[DFT (r2SCAN)] Ba2IrO12Pt3 (space group C2/m, no. 12): resistivity times mean free path along worst axis = 190 ×10⁻¹⁶ Ω m², spin polarisation of current = 17 %
[DFT (r2SCAN)] Co5Ge3La (space group Cmcm, no. 63): volume = 15.1 Å³ per atom
[DFT (r2SCAN)] La2Rh4AsP3 (space group P-4m2): shear modulus = 58.5 GPa, Young's modulus = 155 GPa, Poisson ratio = 0.33, density = 8.19 g/cm³, hydrostatic bulk modulus = 146 GPa, universal anisotropy index = 0.54
[DFT (r2SCAN)] Ca2Au4Zn3 (space group Cmce): colour CIELAB (L*) = 88, colour CIELAB (a*) = 0.00, colour CIELAB (b*) = 3, colour CIELAB (C*) = 3
[DFT (r2SCAN)] Pt2AuZn5 (space group I4/mmm): absorption of a small sphere in water (400 to 700 nm) = 26 μm²/μm³, absorption of a small sphere in water (700 to 1350 nm) = 2.2 μm²/μm³
[r2SCAN with spin–orbit coupling] BeGeSb2 (space group I-42d) (remark: The undoped crystal's own electrons and holes change the coefficient by 10 μV/K or more up to 10¹⁹ per cm³ at 300 K, up to 10¹⁹ at 600 K and up to 10²⁰ at 900 K, and the second set's often at heavier doping and lower temperature too. Those values hang on the gap, and on giving electrons and holes the same relaxation time. r2SCAN usually makes a gap too narrow. HSE06 gives these bands a gap of 0.36 eV): undoped conductivity over relaxation time (300 K) = 0.68 ×10¹⁸ per Ω m s, undoped conductivity over relaxation time (600 K) = 2.5 ×10¹⁸ per Ω m s, undoped conductivity over relaxation time (900 K) = 5.1 ×10¹⁸ per Ω m s
[DFT (r2SCAN)] AgGa3Zn4 (space group C2/m, no. 12): electrons per atom (filled shells, Ga 4p) = 2.7, band centre from the Fermi level (filled shells, Ga 4p) = -3.96 eV
[r2SCAN+rVV10] S4SnTa (space group C2/m, no. 12): energy of formation = -0.81 eV per atom
[DFT (r2SCAN)] GaPdPr (space group Pnma, no. 62): plasma frequency = 3.12 eV, rms Fermi velocity = 3.63 ×10⁵ m/s, resistivity times mean free path = 20.1 ×10⁻¹⁶ Ω m², lowest plasma frequency = 2.71 eV, highest plasma frequency = 3.38 eV, resistivity times mean free path along best axis = 17.1 ×10⁻¹⁶ Ω m²
[r2SCAN with spin–orbit coupling] ordered Hf0.25Zr0.75O2 (space group I-42m, no. 121), p-type carriers: highest power factor over relaxation time (300 K) = 49 ×10¹⁰ W/(m K² s), highest power factor over relaxation time (600 K) = 83 ×10¹⁰ W/(m K² s), highest power factor over relaxation time (900 K) = 98 ×10¹⁰ W/(m K² s)
[a dielectric-dependent hybrid with spin–orbit coupling] junction between β-(Al0.375Ga0.625)2O3 and β-Al0.25In0.25Ga1.5O3, (001) orientation, at the in-plane lattice constant of β-Al0.5Ga1.5O3 (remark: this method failed a lab check: barrier for holes): hole barrier from the first layer into the second = -0.098 eV
[DFT (r2SCAN)] BiLaNi (space group F-43m, no. 216): static permittivity = 24.1
[WC] MoNi2Ru2 (space group I4mm, no. 107): calculated band gap = 0.00 eV
[DFT (r2SCAN)] Fe3Ge2Mn3 (space group P-6m2, no. 187): electrons per atom (filled shells, Mn 3d) = 5.7, band centre from the Fermi level (filled shells, Mn 3d) = -2.86 eV, electrons per atom (filled shells, Fe 3d) = 6.8, band centre from the Fermi level (filled shells, Fe 3d) = -2.72 eV, electrons per atom (filled shells, Ge 4s) = 1.5, band centre from the Fermi level (filled shells, Ge 4s) = -9.74 eV
[r2SCAN+rVV10] MgNa2Te6Zr2 (space group C2/m, no. 12): nearest neighbours (Zr–Te) = 2.91 Å, nearest neighbours (Mg–Te) = 2.96 Å, nearest neighbours (Na–Te) = 3.15 Å
[r2SCAN+rVV10] non-crystalline Te75Se15Sb10 (remark: a learned potential made the glass; this method failed its lab check; its conductivities tend to be low): Allen-Feldman thermal conductivity at 300 K = 0.148 W/(m K), thermal diffusivity at 300 K = 0.128 mm²/s
[DFT (LDA)] P2S4Zr5 (space group R-3m, no. 166), selenium-for-phosphorus substitution (SeP), 1 in every 6 substituted (remark: doubtful: it includes the strain energy of another functional's geometry): substitution energy = 0.55 eV
[r2SCAN+rVV10] CuIn3Na4S12Sc2Zr (space group P2/m, no. 10): energy of formation = -1.42 eV per atom
[DFT (r2SCAN)] Cu5Ga7Sr (space group Imm2, no. 44): reflectance (450 nm) = 68 %, reflectance (550 nm) = 71 %, reflectance (633 nm) = 71 %, reflectance (650 nm) = 71 %
[r2SCAN and HSE06] PuH2CP2O6 (space group C2/m): strongest infrared line = 1067 cm-1, strongest infrared line's intensity = 2479 km/mol, total infrared intensity = 8877 km/mol, highest polar longitudinal frequency = 3083 cm-1
[DFT (r2SCAN)] Ti8Al (space group I4/mmm): density = 4.42 g/cm³
[DFT-PBEsol] Al5CoRuTa (space group Pmm2, no. 25): bulk modulus = 158 GPa
[OFR2] Nb4Mo3Ru (space group Pmmm): volume = 16.2 Å³ per atom
[r2SCAN+rVV10 with HSE06 band edges] TlBiTe2 (thallium bismuth telluride) (space group R-3m, no. 166), lead-for-thallium substitution (PbTl), defect formation energy minimized over growth conditions (remark: further charges may be stable): formation energy with Fermi level in mid gap = 0.13 eV